First-principles data

[r2SCAN] AlCa2O6Ru (#123): average net Bader charge per Ca atom = 1.64 e, average net Bader charge per Al atom = 2.61 e, average net Bader charge per Ru atom = 2.15 e, average net Bader charge per O atom = -1.34 e